Calculated properties

cubic SnZrO3 (Pm-3m) by PBE -> unit cell volume (Z = 1) 73.37 Å³
YSc2AlN4 (Cmmm) by r2SCAN -> unit cell volume (16 atoms) 183.2 Å³
orthorhombic NbGeO4 (Cmmm) by PBEsol -> unit cell volume 126.6 Å³, number of formula units Z 2
orthorhombic TaWMoSi6 (Fmm2) by LDA -> unit cell volume (Z = 4) 487.5 Å³
layered hexagonal AlN by rSCAN -> unit cell volume (Z = 2) 38.87 Å³, volume per atom 9.718 Å³
trigonal Lu2Ge2O5 (P-3m1) by rVV10 -> unit cell volume (9 atoms) 130.9 Å³
cubic Au7Pt (Fm-3m) by MS2 -> unit cell volume 530.9 Å³, number of atoms in the cell 32
Ni2CuSi (I4/mmm) by PBEsol -> unit cell volume 85.41 Å³, number of atoms in the cell 8
rhombohedral GaS (R-3m) by r2SCAN+rVV10 -> unit cell volume (hexagonal axes) 260.6 Å³, number of atoms in the cell 12
YPdAl5 (P4/mmm) by HSE06 -> unit cell volume (Z = 1) 127.3 Å³
tetragonal Sc4HfCu (P4/mmm) by vdW-DF2 -> unit cell volume (6 atoms) 135.0 Å³, volume per atom 22.50 Å³
Ge3PO4F3 (R3) by optPBE-vdW -> unit cell volume (hexagonal axes, Z = 3) 537.0 Å³